1. Sm7Rh3 intermetallic (P63mc): DFT-PBE (remark: 4f moments left out) net magnetic moment 0.00 μB/formula unit
2. MgCo2Ga2 intermetallic (P4/mbm): DFT-r2SCAN net magnetic moment 0.00 μB/formula unit
3. Sr6Pb2NF (P4/mmm): r²SCAN+rVV10 net magnetic moment 0.00 μB/formula unit
4. Na2Ba2O (Fd-3m): DFT-r2SCAN net magnetic moment 0.00 μB/formula unit